DFT results

* CsCdVCl$_6$ [C2, monoclinic]: r2SCAN + spin-orbit coupling μ$_{orb}$ of V (spins ∥ b) -0.035 Bohr magnetons
* Cr$_2$Ni$_9$Cu [P4/mmm, tetragonal]: r2SCAN + spin-orbit coupling m$_L$(Cu) with spins along the c direction 0.003 Bohr magnetons, m$_{orb}$(Cu) for M ∥ a 0.003 Bohr magnetons
* BaMnGa$_3$ [Pm$\bar{3}$m, cubic]: r2SCAN + spin-orbit coupling m$_{orb}$(Mn) for M ∥ a 0.009 Bohr magnetons
* Co$_2$CrGa [P4/mmm, tetragonal]: r2SCAN + spin-orbit coupling m$_L$(Co) with spins along the c direction 0.027 Bohr magnetons
* TiFeIrGe [F$\bar{4}$3m, cubic]: r2SCAN + spin-orbit coupling m$_{orb}$(Ir) for M ∥ a 0.003 Bohr magnetons
* MoMn2Ir [Imm2]: r2SCAN + spin-orbit coupling m$_{orb}$(Ir) for M ∥ a 0.009 Bohr magnetons, m$_L$(Ir) with spins along the c direction -0.014 Bohr magnetons
* Sc$_2$HfCo$_3$ [P4/mmm, tetragonal]: r2SCAN + spin-orbit coupling m$_L$(Sc) with spins along the c direction -0.005 Bohr magnetons
* Na$_3$Tl$_3$CoO$_8$ [R$\bar{3}$m, rhombohedral]: r2SCAN + spin-orbit coupling m$_L$(Co) with spins along the c direction 0.014 Bohr magnetons, m$_{orb}$(Co) for M ∥ a 0.048 Bohr magnetons
* LaMn$_2$Ni$_3$ [P6/mmm, hexagonal]: r2SCAN + spin-orbit coupling m$_L$(Ni) with spins along the c direction 0.034 Bohr magnetons, m$_{orb}$(Ni) for M ∥ a 0.032 Bohr magnetons
* Fe$_3$PdAl$_4$ [P2/m, monoclinic]: r2SCAN + spin-orbit coupling μ$_{orb}$ of Pd (spins ∥ b) 0.004 Bohr magnetons
* ScNbFe$_2$ [Fm$\bar{3}$m, cubic]: r2SCAN + spin-orbit coupling m$_L$(Fe) with spins along the c direction 0.038 Bohr magnetons, m$_{orb}$(Fe) for M ∥ a 0.037 Bohr magnetons
* SrMnBi$_2$ [I4/mmm, tetragonal]: r2SCAN + spin-orbit coupling m$_L$(Mn) with spins along the c direction 0.071 Bohr magnetons, m$_{orb}$(Mn) for M ∥ a 0.064 Bohr magnetons
* C15 TiCo$_2$: r2SCAN + spin-orbit coupling m$_{orb}$(Ti) for M ∥ a -0.028 Bohr magnetons, m$_{orb}$(Co) for M ∥ a 0.070 Bohr magnetons
* CoNi$_4$Rh$_4$ [I4/mmm, tetragonal]: r2SCAN + spin-orbit coupling m$_L$(Co) with spins along the c direction 0.073 Bohr magnetons, m$_L$(Ni) with spins along the c direction 0.055 Bohr magnetons, m$_{orb}$(Co) for M ∥ a 0.070 Bohr magnetons, m$_{orb}$(Ni) for M ∥ a 0.052 Bohr magnetons
* Li$_4$CrO$_4$ [Cmcm, orthorhombic]: r2SCAN + spin-orbit coupling m$_L$(Cr) with spins along the c direction -0.030 Bohr magnetons, m$_{orb}$(Cr) for M ∥ a -0.031 Bohr magnetons
* MnRhZn$_6$ [P$\bar{6}$m2, hexagonal]: r2SCAN + spin-orbit coupling m$_L$(Rh) with spins along the c direction -0.004 Bohr magnetons, m$_{orb}$(Rh) for M ∥ a 0.005 Bohr magnetons
* ZrVPt$_6$ [P4/mmm, tetragonal]: r2SCAN + spin-orbit coupling m$_{orb}$(V) for M ∥ a 0.006 Bohr magnetons
* CoNi2PdN [P4/mmm]: r2SCAN + spin-orbit coupling m$_{orb}$(N) for M ∥ a 0.004 Bohr magnetons
* TiVBi [I4/mmm, tetragonal]: r2SCAN + spin-orbit coupling m$_L$(V) with spins along the c direction -0.021 Bohr magnetons, m$_{orb}$(Ti) for M ∥ a -0.002 Bohr magnetons, m$_{orb}$(V) for M ∥ a -0.006 Bohr magnetons
* VSn$_4$ [Im$\bar{3}$m, cubic]: r2SCAN + spin-orbit coupling m$_L$(V) with spins along the c direction -0.046 Bohr magnetons, m$_{orb}$(V) for M ∥ a -0.046 Bohr magnetons
* NbCrSi [P$\bar{6}$2m, hexagonal]: r2SCAN + spin-orbit coupling m$_{orb}$(Nb) for M ∥ a -0.005 Bohr magnetons
* Fe$_4$Co$_4$Ni$_5$ [I4/m, tetragonal]: r2SCAN + spin-orbit coupling m$_L$(Co) with spins along the c direction 0.068 Bohr magnetons, m$_{orb}$(Co) for M ∥ a 0.068 Bohr magnetons
* RaCrF$_4$ [I4/mcm, tetragonal]: r2SCAN + spin-orbit coupling m$_{orb}$(Cr) for M ∥ a -0.022 Bohr magnetons
* Sr$_2$MnSbO$_6$ [I4/m, tetragonal]: r2SCAN + spin-orbit coupling m$_L$(Mn) with spins along the c direction -0.027 Bohr magnetons